DFT results

crystal, symmetry, functional, remark, net magnetization [μB/atom]
dilanthanum tricarbide (La2C3), C2/m, r²SCAN+rVV10, -, 0.00
MnBaSi, P4/nmm, DFT (r2SCAN), -, 0.00
Ni2VScH6, Amm2, DFT (r2SCAN), -, 0.00
Zr2KTe3, P-6m2, DFT (r2SCAN), the magnetic order is undecided, 0.09
PbGa3Ba2H3, P3m1, DFT (r2SCAN), -, 0.00
TlTeS2, C2, DFT-PBE, -, 0.00
Tl5Nd3, Cmcm, DFT-PBE, 4f moments left out, 0.00
HfNa2Se3, C2/c, r²SCAN+rVV10, -, 0.00
Ti4MnN5, R-3m, DFT (r2SCAN), -, 0.00
Pb4GaCs3, Cmcm, DFT (r2SCAN), -, 0.00
NaSb3O4I2, Amm2, DFT (r2SCAN), -, 0.00
ordered Hf0.5Zr0.5O2, P21, DFT (r2SCAN), -, 0.00
Sn2CuSrGe, I4mm, DFT (r2SCAN), -, 0.00
Pt5CeSb, R-3, DFT-PBE, -, 0.00
BiKF4, P21/m, DFT (r2SCAN), -, 0.00
SnCdNiSr6, Immm, DFT (r2SCAN), -, 0.01
NaTmS2O8, P21/m, DFT (r2SCAN), 4f moments left out, 0.00
vanadium dichloride (VCl2), C2/c, r²SCAN+U, -, 0.00
TmHCl2, P63/mmc, optB86b-vdW, 4f moments left out, 0.00
MoCaTeO6, P-421m, r²SCAN+rVV10, -, 0.00
potassium heptafluoroprotactinate(V) (K2PaF7), C2/c, DFT (r2SCAN), -, 0.00
Pt2CoFe, Imm2, r²SCAN+rVV10, -, 1.48
CaMgZr2N4, R-3m, DFT-PBEsol, -, 0.00
AlZnTa, P4122, DFT (r2SCAN), -, 0.00